Calculated properties

With HSE, we obtain for the C 1s core level of C4H6PtS6 in P21/c an EB measured from E_VBM of 284.10 eV. With r²SCAN+U+rVV10, we obtain for Tl2Co3F8 in No. 12 an ionisation energy I of the free-standing layer of 5.57 eV, an electron affinity (EA) of a single layer of 1.62 eV, a single-layer total magnetization of 9 μB per formula unit, a layer thickness between outermost atomic planes of 5.16 angstrom, a lattice strain on going from bulk to free-standing monolayer of -0.8 % and a repeat distance per layer in the bulk of 6.21 angstrom. With r²SCAN, we obtain for L12 YPt3 in Pm-3m a B0 of 186 GPa. Calculations on Na2TlInCl6 in No. 146 with r²SCAN+rVV10 shifted to the HSE06 gap yield a refractive index at 589 nm (E ⊥ c) of 1.82 and a n (E ∥ c, λ = 589 nm) of 1.81.